First-principles data

Formula  Space group  Method  States at the Fermi level per eV per atom of its element (Sc 3d)  States at the Fermi level per eV per atom of its element (Nb 4d)  States at the Fermi level per eV per atom of its element (In 5s)  States at the Fermi level per eV per atom of its element (In 5p)
Sc6NbIn5  Cmmm  DFT-r2SCAN  0.93  1.28  0.018  0.29